Computed values

RbSb(SO4)F2 in Pna21 by r²SCAN shifted to the HSE06 gap → static refractive index n(0) 1.65, optical dielectric constant 2.73, n(589 nm) 1.67, long-wavelength birefringence 0.055, Δn(589 nm) 0.061, V-number 45
tetragonal K3Rb2AuO2Te in P-4m2, tetragonal by PBEsol → cell volume per atom 30.8 Å3/atom
trigonal Cd2Mg2STe3 in P3m1, trigonal by PET-MAD-S 1.6 (machine-learned potential) → lowest ω_opt(Γ) (< 0 if imaginary) 24.26 cm^-1
(101) tetragonal Si2BP surface in I-42d, tetragonal, top layer half a plane of Si, then P by r2SCAN → calculated Eg(surface) 0.26 eV
Sr3Sc(BO3)3 in R-3 by GW (G0W0@r²SCAN) → calculated energy gap 8.18 eV
hexagonal Sc2PtPdGa2 in P-6m2, hexagonal, on the lattice of Ti2PtPdGa2 by LDA → density of states N(E) averaged over approximately EF ± 0.2 eV 0.580 states/eV per atom
LuGaB2O6 in R-3, +1.5% biaxial strain in the (0001) plane by HSE06+BSE (remark: doubtful) → electron–hole binding energy of the lowest direct excitonic state 1.380 eV, lowest optically allowed excitonic transition energy 5.736 eV, index of refraction n at a wavelength of 589 nm accounting for electron-hole attraction 1.924
orthorhombic AgRhGeS4 in Imma, orthorhombic by r2SCAN → cell volume per atom 18.8 Å3/atom
orthorhombic La6InGa2 in Immm, orthorhombic by r2SCAN → La-5d N(EF) per eV per La atom 0.96, La-4f N(EF) per eV per La atom 0.084, In-5s N(EF) per eV per In atom 0.023, In-5p N(EF) per eV per In atom 0.37, Ga-4s N(EF) per eV per Ga atom 0.013, Ga-4p N(EF) per eV per Ga atom 0.40
trigonal Zr2N2Te in P-3m1, trigonal by r2SCAN → distance between the nearest zirconium and nitrogen atoms 2.16 Å, distance between the nearest zirconium and tellurium atoms 3.11 Å
MnSnSb in Fmmm, (111) surface, ending in Sn over Mn by r2SCAN → scalar surface stress ½ Tr f (positive if tensile) 0.7 N/m
Ag2HgGeS4 in I-42m, electrons by r²SCAN + SOC (remark: The undoped crystal's own electrons and holes change the coefficient by 10 μV/K or more up to 10¹⁸ per cm³ at 900 K, and the second set's often at heavier doping and lower temperature too. Those values hang on the gap, and on giving electrons and holes the same relaxation time. r2SCAN usually makes a gap too narrow. HSE06 gives these bands a gap of 1.22 eV) → Seebeck coefficient α for a doping density of 1e+18/cm³ at 600 K -317 μV K⁻¹, Seebeck coefficient α for a doping density of 1e+19/cm³ at 600 K -150 μV K⁻¹, Seebeck coefficient α for a doping density of 1e+20/cm³ at 600 K -53 μV K⁻¹
monoclinic La6Ir2PtAu3 in C2/m, monoclinic by r2SCAN → interband contribution to ε2 at 3 eV 11, interband contribution to ε2 at 5 eV 7.1
orthorhombic Zr5Pd in Cmmm, orthorhombic by r2SCAN → DOS at EF 1.09 per eV per atom
triclinic CaPdGa11 in P-1, triclinic, neutral vacancy on the Ga sublattice (12-fold site), 26-atom cell, from the pure elements by r2SCAN (remark: doubtful) → defect formation energy -0.18 eV
orthorhombic ordered Hg0.5Cd0.5Se in Pmn21, orthorhombic, electrons by r²SCAN + SOC (remark: The undoped crystal's own electrons and holes change the coefficient by 10 μV/K or more up to 10¹⁸ per cm³ at 600 K and up to 10¹⁹ at 900 K, and the second set's often at heavier doping and lower temperature too. Those values hang on the gap, and on giving electrons and holes the same relaxation time. r2SCAN usually makes a gap too narrow. HSE06 gives these bands a gap of 0.56 eV) → Seebeck coefficient α for a doping density of 1e+18/cm³ at 600 K -125 μV K⁻¹, Seebeck coefficient α for a doping density of 1e+19/cm³ at 600 K -80 μV K⁻¹
monoclinic Na5Hf2F13 in C2/m, monoclinic, Mg substituting for Na, site 4i at 0.16 0 0.43 by r²SCAN with HSE06 band edges (remark: further charges may be stable) → E(0/+) - E_VBM 6.92 eV, E_CBM - E(0/+) 2.11 eV
zinc-blende BeSe in F-43m, cubic, +1% biaxial strain in the (001) plane, other dimensions held by GFN1-xTB (tight binding) → E(ε) − E(0) 2.194 meV atom⁻¹, mean biaxial stress (tension positive) 2.005 GPa
monoclinic Ga3AsTe2Se in Cm, monoclinic by r²SCAN+rVV10 → elastic stiffness C11 99.1 GPa, elastic stiffness C12 12.6 GPa, elastic stiffness C13 22.8 GPa, elastic stiffness C22 95.5 GPa, elastic stiffness C23 23.7 GPa, elastic stiffness C33 74.3 GPa
Ba2PtZn3 in Fmmm by r2SCAN → ρλ along the worst axis 21.9 ×10⁻¹⁶ Ω m²
Ca3Si2P4 in P21/c, at 300 K by r2SCAN → cutoff frequency for 50% of the phonon heat transport 66 cm^-1, cutoff frequency for 90% of the phonon heat transport 148 cm^-1
tetragonal BaSnN2 in I-42d, tetragonal by r2SCAN → m*_DOS (electrons) 0.33 m_0, NC (300 K) 4.7e+18 per cm³, energy offset of the second conduction band from the first 1.37 eV, effective hole mass 1.6 m_0, density-of-states mass md* for holes 4.0 m_0, 300 K effective density of valence-band states NV 2e+20 per cm³
rhombohedral TlAg2RhBr6 in R-3, rhombohedral by r²SCAN+rVV10 → electron band mass 0.97 m_0
rhombohedral Ba3Lu4O9 in R3, rhombohedral by r2SCAN → ΔEf -3.49 eV/atom